Compound, Space group, Case, Theory, Remark, Result
tetragonal HfTaO₄, #109, -, r2SCAN, -, formation enthalpy -3.21 eV/atom
InPSe2S2, C2, -, r²SCAN+rVV10, -, 11 component of the elastic stiffness tensor in Voigt notation 34.8 GPa; 12 component of the elastic stiffness tensor in Voigt notation 24.9 GPa; 13 component of the elastic stiffness tensor in Voigt notation 10.3 GPa; 22 component of the elastic stiffness tensor in Voigt notation 36.8 GPa; 23 component of the elastic stiffness tensor in Voigt notation 21.5 GPa; 33 component of the elastic stiffness tensor in Voigt notation 44.7 GPa
(011̄2)-oriented rhombohedral Ba₂MgC₆O₆N₆ surface, #148, "terminated by O (out of CO) over Ba, C (out of CO) and N, from the bulk band edges", r2SCAN, -, conduction band minimum below the vacuum level 1.69 eV
rhombohedral Ba₂CuZn, #160, at 3 GPa, SevenNet-l3i5 (machine-learned potential), without LO-TO splitting, highest Γ-point phonon frequency 193 1/cm